I₄LaSr [C2/c]
functional: r²SCAN with spin–orbit coupling
remark: The undoped crystal's own electrons and holes change the coefficient by 10 μV/K or more up to 10²⁰ per cm³ at 300 K, up to 10²⁰ at 600 K and up to 10²⁰ at 900 K, and the second set's often at heavier doping and lower temperature too. Those values hang on the overlap, and on giving electrons and holes the same relaxation time. r2SCAN can close a real gap
intrinsic thermopower along the third most conductive direction at 300 K: -13 μV/K
intrinsic thermopower along the third most conductive direction at 600 K: -25 μV/K
intrinsic thermopower along the third most conductive direction at 900 K: -76 μV/K

Cd5HgS3Se3 [P3m1], Zn substituting for Hg, 1 in 4
functional: r2SCAN
lattice parameter a: 4.241 Å
c-axis lattice parameter: 20.73 Å
doped-site bond distance d_avg, averaged over the 4 nearest neighbours: 2.471 Å
volume change per atom: -1.094 %

Al₂HgPo₄ [I4̄]
functional: HSE12s
theoretical band gap: 0.89 eV

Cu₃Se₂TaTe₂ [Cmm2]
functional: r²SCAN+rVV10
theoretical Kane energy at the minimum direct band gap: 0.05 eV

MgZn2-type KNa₂
functional: r2SCAN
elastic shear modulus: 2.2 GPa
Young's modulus: 5.8 GPa
Poisson ratio (ν): 0.33
crystal density: 0.95 g cm⁻³
bulk modulus: 5.7 GPa
A^U: 0.00

CuLiNaPS₄ [I4̄], (001) biaxial strain, ε = +1.6%
functional: HISS
theoretical Eg^dir: 3.622 eV

YBi4S7 [Cm]
functional: r²SCAN+rVV10
Bi–S nearest-neighbor distance: 2.69 Å
Y–S nearest-neighbor distance: 2.73 Å

BaO₆TiU [P2₁/c], (011) face, Ba termination above O, O and TiO, from the bulk band edges
functional: HSE06
valence band maximum below the vacuum level: 6.33 eV

bixbyite In2O3 [Ia-3], C on O's site next to Zr on In's site
functional: HSE06
remark: C_O–Zr_In(+7) may not be converged; C_O(+6) may not be converged
complex binding energy (Fermi level at the host's own trapped hole's level, positive means attraction): -2.27 eV

NiAs-type FeSb
functional: r2SCAN
max. atomic moment: 2.51 μB
saturation magnetic polarisation Js: 0.00 T
spin polarization ratio at the Fermi energy (absolute value): 0.00 %
energy of the lowest non-ferromagnetic order relative to the ferromagnetic state: -65.4 meV per magnetic atom

Al₂O₄Sr [C2], (010) biaxial strain, ε = -0.75%
functional: PBEsol
minimum optical phonon frequency ω_min at the Γ point (imaginary modes negative): 61.85 cm-1
mean clamped-ion dielectric constant: 2.968
zero-frequency electronic refractive index (directional average): 1.723
lab value: unstrained Al2O4Sr (P21): refractive index 1.663 (at 589 nm, greatest principal value)

C₂H₄N₂O₄ [P1̄]
functional: r²SCAN+rVV10
elastic stiffness C11: 25.2 GPa
elastic stiffness C12: 18.5 GPa
elastic stiffness C13: 5.1 GPa
elastic stiffness C22: 32.0 GPa
elastic stiffness C23: 4.3 GPa
elastic stiffness C33: 42.0 GPa